Q: What does HSE06 fit to orders give for B2NiO4 in C2/c, #15 (transition: Néel)?
A: The molecular-field Néel point (HSE06 fit to ordered spin states) is 20 K, the HSE06 Weiss constant from a fit to ordered spin states is -23 K, the magnon band width W_mag (HSE06 fit to spin configurations) is 6 meV and the spin-wave speed c from a spin model fitted to HSE06 energies of magnetic orderings is 4.0 km s⁻¹.